First-principles data

rev-vdW-DF2 predicts that HfZrS4 (P-3m1) has a calculated direct band gap of 1.474 eV. r2SCAN meta-GGA predicts that a TiCo3/SiGe(110) stack has a specific interface energy γ_i of 0.57 J/m^2. r2SCAN meta-GGA predicts that CeHf3O8 (P-1) has a mean energy of the longitudinal polar phonons of 70 meV. r2SCAN meta-GGA predicts that EuCrTeO6 (P-31c) has a mean phonon frequency ⟨ω⟩ for Eu atoms of 114 cm-1, a mean phonon frequency ⟨ω⟩ for Cr atoms of 321 cm-1, a mean phonon frequency ⟨ω⟩ for Te atoms of 248 cm-1 and a mean phonon frequency ⟨ω⟩ for O atoms of 447 cm-1. HSE06 hybrid DFT gives Ag2NiSnO4 (P2/m) a Raman scattering efficiency of the strongest peak above 50 cm⁻¹ (HSE06) of 174.9 10⁻⁹ per cm and steradian, a sum of HSE06 scattering efficiencies of all Raman peaks above 50 cm⁻¹ excluding longitudinal optical phonons of 343.8 10⁻⁹ per cm and steradian, an integrated intensity of the strongest Raman mode normalized to the total spectral area, calculated with HSE06 of 51 % and a highest Γ-point phonon frequency without LO–TO splitting (HSE06) of 661 cm-1. r2SCAN meta-GGA gives a B–O defect pair (B_Si–O_C) in 4H-SiC (P63mc) an association energy (positive means attraction) for (B_Si-O_C)¹⁺ from B_Si¹⁻ + O_C²⁺ of 2.47 eV and an association energy (positive means attraction) for (B_Si-O_C)⁰ from B_Si¹⁻ + O_C¹⁺ of 1.75 eV. r2SCAN+D4 gives Sb4SiSe4 (P-3m1) (remark: only rough, in a semimetal) a second-highest principal plasma energy divided by the highest of 1. DFT-LDA gives SbScSeSTe (Cm) (remark: doubtful: it includes the strain energy of another functional's geometry) a SbScSe2Te–SbScS2Te mixing energy (Cm endmembers as reference) of 10.98 meV/atom. r2SCAN meta-GGA gives Zr3GeB (Cmcm) an electric field gradient V_zz at Ge of 2.12 ×10²¹ V/m², an electric field gradient asymmetry η at the germanium nucleus of 0.20, a size of the Ge NMR quadrupolar coupling C_Q of 10.0 MHz, a Ge NQR frequency ν_NQR (highest line) of 1.67 MHz, an electric field gradient V_zz at B of 0.40 ×10²¹ V/m² and an electric field gradient asymmetry η at the boron nucleus of 0.15. GGA-PBEsol predicts that YGe3 (Cmcm) has a magnetization M of 0.00 μ_B/atom. r2SCAN meta-GGA predicts that InZr3N5 (P-1) has a magnetization M of 0.00 μ_B/atom. vdW-DF gives Ta2RuCN2 (Pm) a volume per atom of 12.1 Å³/atom. r2SCAN meta-GGA predicts that neutral H at an interstitial site in alpha-NbO2 (supercell of 48 atoms) has a maximum host-atom displacement of 0.400 Å. r2SCAN+rVV10 gives YZn(110) [Pm-3m]/copper(110) [Fm-3m], coincidence cell 4 an interface separation energy of 2.88 J/m^2, a minimum interfacial distance of 2.39 Å and a contact potential V_c of -0.823 eV. DFT-LDA gives Mg7In (Fm-3m) a density of states N(E) averaged over approximately E_F ± 0.2 eV of 0.416 states/eV per atom. r2SCAN meta-GGA predicts that Ra2AcTaO6 (C2/m) has an average Bader charge of Ra of 1.61 e, an average Bader charge of Ac of 2.22 e, an average Bader charge of Ta of 3.01 e and an average Bader charge of O of -1.41 e. r2SCAN meta-GGA predicts that TbCoH6 (R-3m) has a volume per atom of 7.4 Å³/atom. r2SCAN meta-GGA predicts that Rh2Sn on diamond(001) has a specific interface energy γ_i of 4.09 J/m^2. r2SCAN meta-GGA gives Sr2AlO4 (I4/mmm) (remark: metallic, and in good metals electrons carry most of the heat) a ratio of bulk modulus to shear modulus of 1.96, a longitudinal sound velocity of 6.55 km s⁻¹, a shear wave velocity of 3.61 km s⁻¹, an average speed of sound of 4.02 km s⁻¹, a θ_D of 511 K and a lower limit of lattice thermal conductivity of 1.4 W/(m K). r2SCAN shifted to the HSE06 gap predicts that Sr5Nb4O15 (P-3m1) has an ordinary refractive index at 589 nm of 2.19 and a n (E ∥ c, λ = 589 nm) of 2.09. r2SCAN+U predicts that Li6Ni2O7 (P-1) has an average electron effective mass of 2.60 m0. r2SCAN meta-GGA predicts that CsNb6S8 (P-3) has a bare plasma frequency ω_pl of 2.19 eV, an rms electron group velocity at E_F of 5.07 ×10⁵ m/s, a ρ_0 × λ of 52.9 ×10⁻¹⁶ Ω m², a lowest plasma frequency ω_p of 0.51 eV, a largest principal plasma frequency of 3.73 eV and a ρ × λ (best axis) of 18.3 ×10⁻¹⁶ Ω m². r2SCAN meta-GGA gives tellurium replacing germanium or silicon at the interface of NiSi0.5Ge0.5(010) on Si0.5Ge0.5(001) (1.62×10¹⁴ atoms/cm²) (remark: a nearly equal site gives another shift; a lone dopant may differ; an idealized interface; this method failed its lab check) a site energy w.r.t. the main interface site (substituting for Si, 1st Si0.5Ge0.5 atomic layer) of 0.28 eV, a site energy w.r.t. the main interface site (substituting for Ge, 1st Si0.5Ge0.5 atomic layer) of 0.00 eV and an E_rel (Ge site, NiSi0.5Ge0.5 interior, main interface site = 0) of 0.69 eV. HSE06 + spin-orbit coupling predicts that holes in AgSb(PO4)2 (P-3) has a thermopower S with 1e+18 carriers/cm³ at 900 K of 838 uV/K, a thermopower S with 1e+19 carriers/cm³ at 900 K of 640 uV/K, a thermopower S with 1e+20 carriers/cm³ at 900 K of 442 uV/K and a thermopower S with 1e+21 carriers/cm³ at 900 K of 248 uV/K.